When β-Ti₃Au is calculated with PBEsol, the unit cell volume is 127.8 Å³, the number of formula units Z is 2 and the volume per atom is 15.97 Å³.

When TiZr₂ (P6/mmm, no. 191) is calculated with r²SCAN, the unit cell volume is 62.32 Å³ and the number of atoms in the cell is 3.

When Nb2WMo2 (C2/m) is calculated with LDA, the unit cell volume is 159.5 Å³ and the number of atoms in the cell is 10.

When SrPb₂Bi (P4/mmm, no. 123) is calculated with OFR2, the unit cell volume (4 atoms) is 123.1 Å³.

When Bi₂HgO₄ (P2₁/c, no. 14) is calculated with r2SCAN+rVV10, the unit cell volume (Z = 2) is 241.6 Å³.

We ran r²SCAN on Be₃Cd₅S₈ (R3m, no. 160) and found that its unit cell volume (hexagonal axes) is 1010 Å³ and its number of atoms in the cell is 48.

When Co₂AgCuAl₆ (P3m1, no. 156) is calculated with AM05, the unit cell volume (10 atoms) is 145.7 Å³.

When Zn₄Al (C2/m, no. 12) is calculated with LDA, the unit cell volume (10 atoms) is 142.5 Å³ and the volume per atom is 14.25 Å³.

When Bi₂ZnPdO₆ (P2₁/c, no. 14) is calculated with r²SCAN, the unit cell volume (Z = 4) is 498.8 Å³.

We ran PBEsol+D3 on MgZnBr₄ (P2/m, no. 10) and found that its unit cell volume is 148.0 Å³ and its number of formula units Z is 1.

We ran PET-OMat-S (machine-learned potential) on 4H-Ag (P63/mmc) and found that its unit cell volume (4 atoms) is 71.32 Å³.

When fcc nickel is calculated with PBE, the unit cell volume is 43.55 Å³, the number of atoms in the cell is 4 and the volume per atom is 10.89 Å³.